Calculated properties

Compound & Space group & System & Theory & Remark & Result \\
\hline
tetragonal ordered Cd$_{0.8}$Zn$_{0.2}$O & I4 & valence-band holes & HSE06+SOC & - & S at carrier concentration 1e+18 cm⁻³ and T = 300 K 728 μV K⁻¹; S at carrier concentration 1e+19 cm⁻³ and T = 300 K 531 μV K⁻¹; S at carrier concentration 1e+20 cm⁻³ and T = 300 K 338 μV K⁻¹; S at carrier concentration 1e+21 cm⁻³ and T = 300 K 173 μV K⁻¹ \\
monoclinic magnesium niobate (MgNb$_{2}$O$_{6}$) & C2/m & n-type carriers & r2SCAN+SOC & - & S at carrier concentration 1e+18 cm⁻³ and T = 300 K -740 μV K⁻¹; S at carrier concentration 1e+19 cm⁻³ and T = 300 K -542 μV K⁻¹; S at carrier concentration 1e+20 cm⁻³ and T = 300 K -346 μV K⁻¹; S at carrier concentration 1e+21 cm⁻³ and T = 300 K -166 μV K⁻¹ \\
RuC4O4 & Ibam & electrons & r2SCAN+SOC & - & S at carrier concentration 1e+18 cm⁻³ and T = 300 K -770 μV K⁻¹; S at carrier concentration 1e+19 cm⁻³ and T = 300 K -572 μV K⁻¹; S at carrier concentration 1e+20 cm⁻³ and T = 300 K -374 μV K⁻¹; S at carrier concentration 1e+21 cm⁻³ and T = 300 K -181 μV K⁻¹ \\
tetragonal SrZnAsF & P4/nmm & n-type carriers & r2SCAN+SOC & The undoped crystal's own electrons and holes change the coefficient by 10 μV/K or more up to 10¹⁸ per cm³ at 900 K, and the second set's often at heavier doping and lower temperature too. Those values hang on the gap, and on giving electrons and holes the same relaxation time. r2SCAN usually makes a gap too narrow. HSE06 gives these bands a gap of 1.42 eV & S at carrier concentration 1e+18 cm⁻³ and T = 300 K -377 μV K⁻¹; S at carrier concentration 1e+19 cm⁻³ and T = 300 K -192 μV K⁻¹; S at carrier concentration 1e+20 cm⁻³ and T = 300 K -54 μV K⁻¹ \\
rhombohedral LiYSe$_{2}$ & R$\bar{3}$m & valence-band holes & r2SCAN+SOC & - & S at carrier concentration 1e+18 cm⁻³ and T = 300 K 516 μV K⁻¹; S at carrier concentration 1e+19 cm⁻³ and T = 300 K 320 μV K⁻¹; S at carrier concentration 1e+20 cm⁻³ and T = 300 K 144 μV K⁻¹; S at carrier concentration 1e+21 cm⁻³ and T = 300 K 43 μV K⁻¹ \\
monoclinic Sr$_{2}$TiSnO$_{6}$ & C2/m & n-type carriers & r2SCAN+SOC & - & S at carrier concentration 1e+18 cm⁻³ and T = 300 K -592 μV K⁻¹; S at carrier concentration 1e+19 cm⁻³ and T = 300 K -402 μV K⁻¹; S at carrier concentration 1e+20 cm⁻³ and T = 300 K -257 μV K⁻¹; S at carrier concentration 1e+21 cm⁻³ and T = 300 K -183 μV K⁻¹ \\
hexagonal ScAgGe & P$\bar{6}$2m & n-type carriers & HSE06+SOC & - & S at carrier concentration 1e+18 cm⁻³ and T = 300 K -22 μV K⁻¹; S at carrier concentration 1e+19 cm⁻³ and T = 300 K -22 μV K⁻¹; S at carrier concentration 1e+20 cm⁻³ and T = 300 K -24 μV K⁻¹; S at carrier concentration 1e+21 cm⁻³ and T = 300 K -6 μV K⁻¹ \\
hexagonal PrPdP & P6$_{3}$/mmc & valence-band holes & hybrid DFT (HSE06) & - & S at carrier concentration 1e+18 cm⁻³ and T = 300 K -8 μV K⁻¹; S at carrier concentration 1e+19 cm⁻³ and T = 300 K -8 μV K⁻¹; S at carrier concentration 1e+20 cm⁻³ and T = 300 K -7 μV K⁻¹; S at carrier concentration 1e+21 cm⁻³ and T = 300 K -3 μV K⁻¹ \\
tetragonal La$_{5}$GaSe$_{8}$ & I$\bar{4}$ & valence-band holes & r2SCAN+SOC & - & S at carrier concentration 1e+18 cm⁻³ and T = 300 K 551 μV K⁻¹; S at carrier concentration 1e+19 cm⁻³ and T = 300 K 355 μV K⁻¹; S at carrier concentration 1e+20 cm⁻³ and T = 300 K 173 μV K⁻¹; S at carrier concentration 1e+21 cm⁻³ and T = 300 K 36 μV K⁻¹ \\
trigonal ordered CuIn$_{0.5}$Ga$_{0.5}$O$_{2}$ & P$\bar{3}$m1 & valence-band holes & r2SCAN+SOC & The undoped crystal's own electrons and holes change the coefficient by 10 μV/K or more up to 10¹⁸ per cm³ at 600 K and up to 10¹⁹ at 900 K, and the second set's often at heavier doping and lower temperature too. Those values, of which some even have their sign reversed, hang on the gap, and on giving electrons and holes the same relaxation time. r2SCAN usually makes a gap too narrow. HSE06 gives these bands a gap of 1.86 eV & S at carrier concentration 1e+18 cm⁻³ and T = 300 K 831 μV K⁻¹; S at carrier concentration 1e+19 cm⁻³ and T = 300 K 633 μV K⁻¹; S at carrier concentration 1e+20 cm⁻³ and T = 300 K 434 μV K⁻¹; S at carrier concentration 1e+21 cm⁻³ and T = 300 K 234 μV K⁻¹ \\
orthorhombic HgCd$_{2}$Te$_{3}$ & Cmc2$_{1}$ & n-type carriers & HSE06+SOC & - & S at carrier concentration 1e+18 cm⁻³ and T = 300 K -164 μV K⁻¹; S at carrier concentration 1e+19 cm⁻³ and T = 300 K -51 μV K⁻¹ \\
BaBPO5 & P3121 & electrons & HSE06+SOC & - & S at carrier concentration 1e+18 cm⁻³ and T = 300 K -400 μV K⁻¹; S at carrier concentration 1e+19 cm⁻³ and T = 300 K -210 μV K⁻¹; S at carrier concentration 1e+20 cm⁻³ and T = 300 K -67 μV K⁻¹ \\
Sr2Ta2O7 & Fd-3m & holes & r2SCAN+SOC & - & S at carrier concentration 1e+18 cm⁻³ and T = 300 K 665 μV K⁻¹; S at carrier concentration 1e+19 cm⁻³ and T = 300 K 467 μV K⁻¹; S at carrier concentration 1e+20 cm⁻³ and T = 300 K 275 μV K⁻¹; S at carrier concentration 1e+21 cm⁻³ and T = 300 K 111 μV K⁻¹ \\
orthorhombic BaSn$_{3}$Te$_{4}$ & Cmmm & n-type carriers & r2SCAN+SOC & The undoped crystal's own electrons and holes change the coefficient by 10 μV/K or more up to 10¹⁸ per cm³ at 600 K and up to 10¹⁹ at 900 K, and the second set's often at heavier doping and lower temperature too. Those values hang on the gap, and on giving electrons and holes the same relaxation time. r2SCAN usually makes a gap too narrow. HSE06 gives these bands a gap of 0.41 eV & S at carrier concentration 1e+18 cm⁻³ and T = 300 K -242 μV K⁻¹; S at carrier concentration 1e+19 cm⁻³ and T = 300 K -117 μV K⁻¹; S at carrier concentration 1e+20 cm⁻³ and T = 300 K -67 μV K⁻¹ \\
YPSe4 & P-1 & electrons & r2SCAN+SOC & - & S at carrier concentration 1e+18 cm⁻³ and T = 300 K -532 μV K⁻¹; S at carrier concentration 1e+19 cm⁻³ and T = 300 K -335 μV K⁻¹; S at carrier concentration 1e+20 cm⁻³ and T = 300 K -154 μV K⁻¹; S at carrier concentration 1e+21 cm⁻³ and T = 300 K -42 μV K⁻¹ \\
trigonal BaSr$_{2}$S$_{3}$ & P$\bar{3}$m1 & n-type carriers & HSE06+SOC & - & S at carrier concentration 1e+18 cm⁻³ and T = 300 K -499 μV K⁻¹; S at carrier concentration 1e+19 cm⁻³ and T = 300 K -303 μV K⁻¹; S at carrier concentration 1e+20 cm⁻³ and T = 300 K -127 μV K⁻¹; S at carrier concentration 1e+21 cm⁻³ and T = 300 K -31 μV K⁻¹ \\
monoclinic InSb$_{2}$Se & C2/m & n-type carriers & HSE06+SOC & - & S at carrier concentration 1e+18 cm⁻³ and T = 300 K -254 μV K⁻¹; S at carrier concentration 1e+19 cm⁻³ and T = 300 K -176 μV K⁻¹; S at carrier concentration 1e+20 cm⁻³ and T = 300 K -82 μV K⁻¹; S at carrier concentration 1e+21 cm⁻³ and T = 300 K -37 μV K⁻¹ \\
rhombohedral Ba$_{3}$CaPdO$_{6}$ & R$\bar{3}$c & n-type carriers & HSE06+SOC & The electrons are so heavy that they may hop rather than move in bands, which the calculation assumes & S at carrier concentration 1e+18 cm⁻³ and T = 300 K -758 μV K⁻¹; S at carrier concentration 1e+19 cm⁻³ and T = 300 K -559 μV K⁻¹; S at carrier concentration 1e+20 cm⁻³ and T = 300 K -362 μV K⁻¹; S at carrier concentration 1e+21 cm⁻³ and T = 300 K -171 μV K⁻¹ \\
monoclinic Ga$_{2}$Ti$_{2}$O$_{7}$ & P2$_{1}$/c & n-type carriers & HSE06+SOC & - & S at carrier concentration 1e+18 cm⁻³ and T = 300 K -723 μV K⁻¹; S at carrier concentration 1e+19 cm⁻³ and T = 300 K -525 μV K⁻¹; S at carrier concentration 1e+20 cm⁻³ and T = 300 K -328 μV K⁻¹; S at carrier concentration 1e+21 cm⁻³ and T = 300 K -141 μV K⁻¹ \\
hexagonal Sr$_{6}$GaN$_{5}$ & P6$_{3}$/mcm & valence-band holes & HSE06+SOC & - & S at carrier concentration 1e+18 cm⁻³ and T = 300 K 612 μV K⁻¹; S at carrier concentration 1e+19 cm⁻³ and T = 300 K 415 μV K⁻¹; S at carrier concentration 1e+20 cm⁻³ and T = 300 K 225 μV K⁻¹; S at carrier concentration 1e+21 cm⁻³ and T = 300 K 80 μV K⁻¹ \\
orthorhombic SrY$_{2}$S$_{4}$ & Cmcm & valence-band holes & HSE06+SOC & - & S at carrier concentration 1e+18 cm⁻³ and T = 300 K 523 μV K⁻¹; S at carrier concentration 1e+19 cm⁻³ and T = 300 K 328 μV K⁻¹; S at carrier concentration 1e+20 cm⁻³ and T = 300 K 152 μV K⁻¹ \\
monoclinic ordered AgInSe$_{1.5}$S$_{0.5}$ & C2 & n-type carriers & HSE06+SOC & - & S at carrier concentration 1e+18 cm⁻³ and T = 300 K -233 μV K⁻¹; S at carrier concentration 1e+19 cm⁻³ and T = 300 K -83 μV K⁻¹; S at carrier concentration 1e+20 cm⁻³ and T = 300 K -23 μV K⁻¹ \\
monoclinic ScSeS & C2/m & n-type carriers & HSE06+SOC & - & S at carrier concentration 1e+18 cm⁻³ and T = 300 K -478 μV K⁻¹; S at carrier concentration 1e+19 cm⁻³ and T = 300 K -283 μV K⁻¹; S at carrier concentration 1e+20 cm⁻³ and T = 300 K -113 μV K⁻¹; S at carrier concentration 1e+21 cm⁻³ and T = 300 K -31 μV K⁻¹ \\
SrBPO5 & P3121 & electrons & r2SCAN+SOC & - & S at carrier concentration 1e+18 cm⁻³ and T = 300 K -403 μV K⁻¹; S at carrier concentration 1e+19 cm⁻³ and T = 300 K -212 μV K⁻¹; S at carrier concentration 1e+20 cm⁻³ and T = 300 K -68 μV K⁻¹ \\
monoclinic BYF (BaY$_{2}$F$_{8}$) & C2/m & valence-band holes & r2SCAN+SOC & The holes are so heavy that they may hop rather than move in bands, which the calculation assumes & S at carrier concentration 1e+18 cm⁻³ and T = 300 K 753 μV K⁻¹; S at carrier concentration 1e+19 cm⁻³ and T = 300 K 554 μV K⁻¹; S at carrier concentration 1e+20 cm⁻³ and T = 300 K 358 μV K⁻¹; S at carrier concentration 1e+21 cm⁻³ and T = 300 K 171 μV K⁻¹ \\
tetragonal RbInTe$_{2}$ & I4/mcm & n-type carriers & r2SCAN+SOC & - & S at carrier concentration 1e+18 cm⁻³ and T = 300 K -349 μV K⁻¹; S at carrier concentration 1e+19 cm⁻³ and T = 300 K -167 μV K⁻¹; S at carrier concentration 1e+20 cm⁻³ and T = 300 K -78 μV K⁻¹; S at carrier concentration 1e+21 cm⁻³ and T = 300 K -43 μV K⁻¹ \\
monoclinic sodium calcium sulfate (Na$_{2}$Ca(SO$_{4}$)$_{2}$) & C2/c & valence-band holes & HSE06+SOC & The holes are so heavy that they may hop rather than move in bands, which the calculation assumes & S at carrier concentration 1e+18 cm⁻³ and T = 300 K 756 μV K⁻¹; S at carrier concentration 1e+19 cm⁻³ and T = 300 K 558 μV K⁻¹; S at carrier concentration 1e+20 cm⁻³ and T = 300 K 360 μV K⁻¹; S at carrier concentration 1e+21 cm⁻³ and T = 300 K 163 μV K⁻¹ \\
MgSb4Te7 & P-3m1 & holes & r2SCAN+SOC & The undoped crystal's own electrons and holes change the coefficient by 10 μV/K or more up to 10¹⁸ per cm³ at 300 K, up to 10¹⁹ at 600 K and up to 10²⁰ at 900 K, and the second set's often at heavier doping and lower temperature too. Those values, of which some even have their sign reversed, hang on the gap, and on giving electrons and holes the same relaxation time. r2SCAN can close a real gap. HSE06 gives these bands a gap of 0.12 eV & S at carrier concentration 1e+18 cm⁻³ and T = 300 K 78 μV K⁻¹ \\
orthorhombic strontium cerate & - & valence-band holes & r2SCAN+SOC & - & S at carrier concentration 1e+18 cm⁻³ and T = 300 K 666 μV K⁻¹; S at carrier concentration 1e+19 cm⁻³ and T = 300 K 469 μV K⁻¹; S at carrier concentration 1e+20 cm⁻³ and T = 300 K 283 μV K⁻¹; S at carrier concentration 1e+21 cm⁻³ and T = 300 K 131 μV K⁻¹ \\
orthorhombic NaYTiO$_{4}$ & Pbcm & valence-band holes & r2SCAN+SOC & - & S at carrier concentration 1e+18 cm⁻³ and T = 300 K 564 μV K⁻¹; S at carrier concentration 1e+19 cm⁻³ and T = 300 K 367 μV K⁻¹; S at carrier concentration 1e+20 cm⁻³ and T = 300 K 177 μV K⁻¹; S at carrier concentration 1e+21 cm⁻³ and T = 300 K 93 μV K⁻¹ \\
Au3NbTe2Se2 & Cmm2 & holes & HSE06+SOC & - & S at carrier concentration 1e+18 cm⁻³ and T = 300 K 353 μV K⁻¹; S at carrier concentration 1e+19 cm⁻³ and T = 300 K 171 μV K⁻¹; S at carrier concentration 1e+20 cm⁻³ and T = 300 K 64 μV K⁻¹; S at carrier concentration 1e+21 cm⁻³ and T = 300 K 39 μV K⁻¹ \\
half-Heusler TiIrAs & - & n-type carriers & r2SCAN+SOC & The undoped crystal's own electrons and holes change the coefficient by 10 μV/K or more up to 10¹⁸ per cm³ at 900 K, and the second set's often at heavier doping and lower temperature too. Those values hang on the gap, and on giving electrons and holes the same relaxation time. r2SCAN usually makes a gap too narrow. HSE06 gives these bands a gap of 1.42 eV & S at carrier concentration 1e+18 cm⁻³ and T = 300 K -474 μV K⁻¹; S at carrier concentration 1e+19 cm⁻³ and T = 300 K -297 μV K⁻¹; S at carrier concentration 1e+20 cm⁻³ and T = 300 K -166 μV K⁻¹; S at carrier concentration 1e+21 cm⁻³ and T = 300 K -100 μV K⁻¹ \\